DFT results

compound, symmetry, method, result
ilmenite CdSnO₃, -, SevenNet-0 (machine-learned potential), cell volume (hexagonal axes) 407.9 Å³; number of atoms in the cell 30
PbSnSSe, P21/m, PET-OMAD-S (machine-learned potential), cell volume 207.9 Å³; number of formula units Z 2; volume per atom 25.99 Å³